Task: estimate the r2SCAN with HSE06 band edges result for I on Te's site in Nb3Sb2Te5 (space group I-43m) (site 12d at 0.25 0.5 0).
Answer: transition level above valence band (+1/0) 1.24 eV and transition level below conduction band (+1/0) 0.01 eV

Task: estimate the DFT (r2SCAN) result for SnAlCu6 (space group Pmm2).
Answer: unscreened plasma energy of free electrons 7.87 eV, least unscreened plasma energy over polarisations 7.44 eV, lowest plasmon 15.40 eV, plasmonic quality −ε1/ε2 at 633 nm 1.7, sunlight absorbed by an opaque piece 25 % and daylight through a 10 nm film 49 %

Q: What does DFT (r2SCAN) give for Ir2RuNi (space group P4/mmm)?
A: The mean Bader basin volume (Ni) is 9.8 Å³, the mean Bader basin volume (Ru) is 12.4 Å³ and the mean Bader basin volume (Ir) is 15.2 Å³.

Q: What does DFT (r2SCAN) give for Co2Fe (space group P4/mmm)?
A: The wavelength (dip in reflectance) is 510 nm and the reflectance (dip in reflectance) is 48 %.